GaB5N5As (P1) by GFN1-xTB (tight binding) -> cell volume 147.9 Å³, number of formula units Z 1
MgZnO2 (P-4m2) by GGA-PBEsol -> volume of the unit cell 47.40 Å³, number of atoms in the cell 4, volume per atom 11.85 Å³
Zr2RhNiCu2Al2 (P-4m2) by LDA -> unit-cell volume (Z = 1) 115.1 Å³
ErNi10Si2 (P4/nmm) by r²SCAN -> conventional cell volume 301.1 Å³, number of formula units Z 2, volume per atom 11.58 Å³
MgBeSn2P2As2 (P1) by HSE -> conventional cell volume (8 atoms) 186.8 Å³, volume per atom 23.35 Å³
BaSrSnS4 (I4mm) by GGA-PBEsol -> cell volume 368.0 Å³, number of formula units Z 2, volume per atom 26.28 Å³
V2CuAl (I4/mmm) by r²SCAN -> unit-cell volume 104.3 Å³, number of atoms in the cell 8, volume per atom 13.03 Å³
CaCdV2O7 (C2) by LDA -> volume of the unit cell (22 atoms) 305.3 Å³, volume per atom 13.88 Å³
Gd2Cl3 (C2/m) by r2SCAN+rVV10 -> cell volume V (20 atoms) 531.4 Å³
Bi2FeRuO6 (R3) by GGA-PBE -> unit-cell volume (hexagonal axes, 30 atoms) 385.4 Å³, volume per atom 12.85 Å³
SrCd2GeSi (Fmm2) by HSE -> unit cell volume 467.8 Å³, number of atoms in the cell 20, volume per atom 23.39 Å³
Pd3AuPb2Bi2 (Cm) by r²SCAN -> unit cell volume 350.2 Å³, number of atoms in the cell 16, volume per atom 21.89 Å³
MnSe2O5 (C2/c) by r2SCAN+U -> cell volume (32 atoms) 456.0 Å³
SrPd2GeSi (P4/nmm) by r²SCAN -> conventional cell volume (Z = 2) 191.2 Å³
RbTl2SbO4 (Cm) by r²SCAN -> unit cell volume 360.6 Å³, number of atoms in the cell 16
KIrS2 (P3m1) by r²SCAN -> unit-cell volume 87.57 Å³, number of formula units Z 1, volume per atom 21.89 Å³